- LaCoSb (lanthanum cobalt antimonide) [Cmcm, No. 63], 121Sb nuclear gamma resonance (NGR) spectrum: r2SCAN isomer shift against InSb (Sb) 2.10 mm/s, quadrupole coupling (Sb) -0.50 mm/s, field gradient Vzz (Sb) 1.14 ×10²¹ V/m², field gradient's asymmetry (Sb) 0.70